## Pt(100) [Fm-3m] on a Sr2TiO4(001) [I4/mmm] substrate
r²SCAN+rVV10 results
shortest distance across: 2.16 Å
interface dipole: 4.00 eV

## ScPd3(111) [Pm-3m] on a NaBiO3(0001) [R-3] substrate
r²SCAN+rVV10 results
shortest distance across: 1.96 Å
interface dipole: 1.17 eV

## MoC(10-10) [P-6m2] on a ZnIn2Te4(100) [I-4] substrate
r²SCAN+rVV10 results
shortest distance across: 2.17 Å
interface dipole: 0.69 eV

## Cu(111) [Fm-3m] on a SrS(100) [Fm-3m] substrate
r²SCAN+rVV10 results
shortest distance across: 2.40 Å
interface dipole: 2.38 eV

## Cs(100) [Im-3m] on a GaTe(20-1) [C2/m] substrate
r²SCAN+rVV10 results
shortest distance across: 3.50 Å
interface dipole: -1.89 eV

## NiSi2(111) [Fm-3m] on a ThS2(001) [Pnma] substrate
r²SCAN+rVV10 results
shortest distance across: 2.23 Å
interface dipole: 0.36 eV

## Re(0001) [P6_3/mmc] on a CaMgC2O6(10-11) [R-3] substrate
r²SCAN+rVV10 results
shortest distance across: 2.21 Å
interface dipole: 2.05 eV

## Cu3VSe4(100) [P-43m] on a BN(100) [F-43m] substrate
r²SCAN+rVV10 results
shortest distance across: 2.04 Å